Computed values

1. GaInAsSb (space group R3m): PET-OMAD-S (machine-learned potential) unit-cell volume (hexagonal axes) 340.3 Å³, number of formula units Z 3
2. CaSrHf2O6 (space group P4/mmm): SevenNet-0 (machine-learned potential) unit-cell volume (10 atoms) 140.2 Å³
3. KMgCuSe2 (space group P2/c): PET-OMat-S (machine-learned potential) unit-cell volume 271.1 Å³, number of formula units Z 2, volume per atom 27.11 Å³
4. YGaN2 (space group R-3m): rev-vdW-DF2 unit-cell volume (hexagonal axes, Z = 3) 146.4 Å³
5. La2Be2TiO7 (space group P-421m): DFT-HSE06 unit-cell volume (Z = 2) 296.4 Å³, volume per atom 12.35 Å³
6. α-elemental tin (space group Fd-3m): DFT-r2SCAN unit-cell volume (8 atoms) 282.5 Å³
7. Ga2Al3Sb5 (space group C2): DFT-PBEsol unit-cell volume 578.5 Å³, number of formula units Z 2, volume per atom 28.92 Å³
8. CsRb3Mg4P4 (space group I4mm): DFT-HSE06 unit-cell volume 660.5 Å³, number of formula units Z 2